* Mn₄CuGaC₂ in P6̄m2: MACE-MPA-0 (machine-learned potential) unit-cell volume (8 atoms) 87.47 Å³, volume per atom 10.93 Å³